TmNi2Sn (space group P6_3/mmc, No. 194), species: O2; r²SCAN; negative of the reaction energy for O2 uptake: 11.16 eV per molecule; first-step O2 uptake by mass: 5.1 %
LiTlS2 (space group Pna21); r²SCAN; negative of the reaction energy for O2 uptake: 4.79 eV per molecule; first-step O2 uptake by mass: 11.6 %
K2P2S6 (space group Immm, No. 71); r²SCAN+rVV10; negative of the reaction energy for O2 uptake: 5.64 eV per molecule; first-step O2 uptake by mass: 28.9 %
K2SnSe3 (space group P-1, No. 2); r²SCAN+rVV10 (remark: the crystal is unstable); negative of the reaction energy for O2 uptake: 4.37 eV per molecule